vdW-DF-cx gives S2Se2Tl2Zn [C2, no. 5] a unit-cell volume (14 atoms) of 361.5 Å³.

r2SCAN predicts that Na6O6Os [R-3, no. 148] has a unit cell volume (hexagonal axes, Z = 3) of 496.1 Å³.

r2SCAN+rVV10 gives GaO6Y3 [Cmc2_1, no. 36] a unit cell volume of 526.8 Å³ and a number of formula units Z of 4.

MACE-MPA-0 (machine-learned potential) gives cubic perovskite thallium manganese fluoride a unit-cell volume of 80.91 Å³, a number of atoms in the cell of 5 and a volume per atom of 16.18 Å³.